With GGA-PBEsol, we obtain for TlNaK2I4 [P2/m] a cell volume V of 321.1 Å³, a number of formula units Z of 1 and a volume per atom of 40.14 Å³. Calculations on LaCN2Cl [P21/m] with r2SCAN meta-GGA yield a cell volume V (10 atoms) of 160.8 Å³ and a volume per atom of 16.08 Å³.